| compound | space group | case | functional | result |
|---|---|---|---|---|
| orthorhombic Ba5CdPbPd | Fmmm | - | r²SCAN | density 5.60 g/cm³; energy above competing phases 45 meV/atom; cohesive energy 2.76 eV/atom; states at Fermi level 0.70 per eV per atom |
| monoclinic PbSnSr4 | P2_1/m | start: r²SCAN | GW (G₀W₀@r2SCAN) | calculated band gap 0.7 eV |
| tetragonal FeMn2Pt4Zr | I4/mmm | - | r²SCAN | largest atomic moment 4.06 μB; size of the spin polarisation at Fermi level 29 % |
| trigonal BiPdTe | P3m1 | - | PBEsol with the coupling to phonons | Sommerfeld coefficient γ 6.24 mJ/(mol K²) |